We ran r2SCAN on AgCu2VSe4 (P-42m) and found that its rms displacement at 298 K (Ag, c) is 0.110 Å, its rms displacement at 298 K (Ag, perpendicular to c) is 0.167 Å, its rms displacement at 298 K (Cu, c) is 0.143 Å, its rms displacement at 298 K (Cu, perpendicular to c) is 0.118 Å, its rms displacement at 298 K (V, c) is 0.100 Å and its rms displacement at 298 K (V, perpendicular to c) is 0.091 Å.
When FeIn2Si (P42/mnm) is calculated with r2SCAN (remark: the magnetic order is undecided), the net moment is 0.56 μB/atom.
When TiTaV2O6 (P1) is calculated with r2SCAN+U, the bulk over shear modulus is 2.44, the longitudinal sound speed is 6.65 km/s, the transverse sound speed is 3.43 km/s, the mean sound speed is 3.84 km/s, the Debye temperature is 513 K and the minimum lattice thermal conductivity is 1.5 W/(m K).
When Va_Be (q = 0) in PdCu2Be6 (Imma) (Be-rich limit) is calculated with r2SCAN+rVV10, the defect formation energy is 1.76 eV.